{"formula": "CsRb2SrCl5", "sg": "Immm, orthorhombic", "xc": "r2SCAN+rVV10 shifted to the HSE06 gap", "n (E ∥ a, λ = 589 nm)": 1.58, "refractive index at 589 nm for light polarized along b": 1.57, "real part of the refractive index for E ∥ c at 589 nm": 1.58}
{"formula": "AgCu2ThCl8", "sg": "P-1, triclinic", "xc": "r2SCAN+rVV10 shifted to the HSE06 gap", "refractive index n for 589 nm light polarised at 48° to the c axis": 1.77, "n(589 nm) at 53° from the b axis": 1.79, "refractive index n for 589 nm light polarised at 44° to the c axis": 1.94}
{"formula": "Li3Cr2VO6", "sg": "C2/m, monoclinic", "xc": "r2SCAN+U shifted to the HSE06 gap", "refractive index at 589 nm for light polarized at 37° to a": 1.95, "refractive index n for 589 nm light polarised at 52° to the c axis": 2.12, "refractive index at 589 nm for light polarized along b": 2.26}
{"formula": "TlInCr2O8·2H2O", "sg": "C2/m, monoclinic", "xc": "r2SCAN shifted to the HSE06 gap", "refractive index at 589 nm for light polarized at 50° to a": 2.10, "refractive index at 589 nm for light polarized along b": 2.16, "refractive index n for 589 nm light polarised at 26° to the c axis": 2.21}
{"formula": "CdGa2Br2Cl2", "sg": "C2/m", "xc": "r2SCAN+rVV10 shifted to the HSE06 gap", "refractive index at 589 nm for light polarized nearly perpendicular to the ab plane": 2.22, "refractive index at 589 nm for light polarized along b": 2.28, "refractive index at 589 nm for light polarized at 5° to a": 2.33}
{"formula": "K3Ce2YS6", "sg": "C2/m, monoclinic", "xc": "r2SCAN+rVV10 shifted to the HSE06 gap", "refractive index n for 589 nm light polarised normal to (001)": 1.98, "n (E ∥ a, λ = 589 nm)": 2.10, "refractive index at 589 nm for light polarized along b": 2.10}
{"formula": "TlInF2", "sg": "P4mm, tetragonal", "xc": "r2SCAN shifted to the HSE06 gap with spin–orbit coupling", "real part of the refractive index at 589 nm with the electric field perpendicular to c": 3.20, "real part of the refractive index for E ∥ c at 589 nm": 2.52}
{"formula": "C3H4LiN7O", "sg": "P-1, triclinic", "xc": "r2SCAN+rVV10 shifted to the HSE06 gap", "refractive index at 589 nm for light polarized at 23° to a": 1.48, "n(589 nm) at 13° from the b axis": 1.82, "refractive index at 589 nm for light polarized nearly perpendicular to the ab plane": 1.92}
{"formula": "Ag2SiTe3", "sg": "Cc, monoclinic", "xc": "r2SCAN+rVV10 shifted to the HSE06 gap", "refractive index n for 589 nm light polarised at 12° to the c axis": 3.36, "refractive index at 589 nm for light polarized along b": 3.36, "refractive index at 589 nm for light polarized at 28° to a": 3.62}
{"formula": "Bi2ZnF8", "sg": "C2/m, monoclinic", "xc": "r2SCAN shifted to the HSE06 gap", "refractive index n for 589 nm light polarised at 7° to the c axis": 1.72, "refractive index at 589 nm for light polarized along b": 1.72, "index of refraction at 589 nm approximately perpendicular to the bc-plane": 1.74}
{"formula": "LiMnFeO4", "sg": "Imma, orthorhombic", "xc": "r2SCAN+U shifted to the HSE06 gap", "n (E ∥ a, λ = 589 nm)": 2.39, "refractive index at 589 nm for light polarized along b": 2.27, "real part of the refractive index for E ∥ c at 589 nm": 2.35}
{"formula": "MgCrVO4", "sg": "Imma, orthorhombic", "xc": "r2SCAN+U shifted to the HSE06 gap", "n (E ∥ a, λ = 589 nm)": 2.23, "refractive index at 589 nm for light polarized along b": 2.04, "real part of the refractive index for E ∥ c at 589 nm": 2.02}
{"formula": "CaB9N", "sg": "R-3m, rhombohedral", "xc": "r2SCAN shifted to the HSE06 gap", "real part of the refractive index at 589 nm with the electric field perpendicular to c": 2.80, "real part of the refractive index for E ∥ c at 589 nm": 3.06}
{"formula": "BaMg2CrH8", "sg": "P-3m1, trigonal", "xc": "r2SCAN shifted to the HSE06 gap", "real part of the refractive index at 589 nm with the electric field perpendicular to c": 0.96, "real part of the refractive index for E ∥ c at 589 nm": 2.15}
{"formula": "K2(NH3)H2", "sg": "Cm, monoclinic", "xc": "r2SCAN+rVV10 shifted to the HSE06 gap", "refractive index n for 589 nm light polarised at 8° to the c axis": 1.58, "index of refraction at 589 nm approximately perpendicular to the bc-plane": 1.61, "refractive index at 589 nm for light polarized along b": 1.64}
{"formula": "C16H16O6", "sg": "P-1, triclinic", "xc": "r2SCAN+rVV10 shifted to the HSE06 gap", "refractive index at 589 nm for light polarized at 19° to a": 1.51, "n(589 nm) at 34° from the b axis": 1.89, "refractive index n for 589 nm light polarised at 26° to the c axis": 1.99}
{"formula": "Ba2NF", "sg": "R-3m, rhombohedral", "xc": "r2SCAN shifted to the HSE06 gap", "real part of the refractive index at 589 nm with the electric field perpendicular to c": 2.47, "real part of the refractive index for E ∥ c at 589 nm": 2.37}
{"formula": "YGe2NbO8", "sg": "I-4m2", "xc": "r2SCAN shifted to the HSE06 gap", "real part of the refractive index at 589 nm with the electric field perpendicular to c": 2.02, "real part of the refractive index for E ∥ c at 589 nm": 2.13}
{"formula": "BiIn2GaS6", "sg": "C2/c, monoclinic", "xc": "r2SCAN shifted to the HSE06 gap with spin–orbit coupling", "refractive index at 589 nm for light polarized at 49° to a": 3.06, "refractive index at 589 nm for light polarized along b": 3.21, "refractive index n for 589 nm light polarised at 26° to the c axis": 3.48}
{"formula": "Tl2SrPuCl8", "sg": "P2/m, monoclinic", "xc": "r2SCAN+rVV10 shifted to the HSE06 gap", "refractive index at 589 nm for light polarized at 22° to a": 1.97, "refractive index n for 589 nm light polarised at 23° to the c axis": 2.00, "refractive index at 589 nm for light polarized along b": 2.04}
{"formula": "RbLiSO3·2H2O", "sg": "Cm, monoclinic", "xc": "r2SCAN shifted to the HSE06 gap", "refractive index n for 589 nm light polarised at 44° to the c axis": 1.53, "refractive index at 589 nm for light polarized at 26° to a": 1.57, "refractive index at 589 nm for light polarized along b": 1.57}
{"formula": "RbNa6BiO6", "sg": "R-3m, rhombohedral", "xc": "r2SCAN shifted to the HSE06 gap", "real part of the refractive index at 589 nm with the electric field perpendicular to c": 1.87, "real part of the refractive index for E ∥ c at 589 nm": 1.88}
{"formula": "LaAgSnSe3", "sg": "Cmcm, orthorhombic", "xc": "r2SCAN+rVV10 shifted to the HSE06 gap", "n (E ∥ a, λ = 589 nm)": 4.17, "refractive index at 589 nm for light polarized along b": 4.01, "real part of the refractive index for E ∥ c at 589 nm": 3.50}
{"formula": "C10H10N4O4S2", "sg": "P2_1/c, monoclinic", "xc": "r2SCAN+rVV10 shifted to the HSE06 gap", "refractive index at 589 nm for light polarized along b": 1.88, "refractive index at 589 nm for light polarized at 23° to a": 1.90, "refractive index n for 589 nm light polarised at 14° to the c axis": 2.15}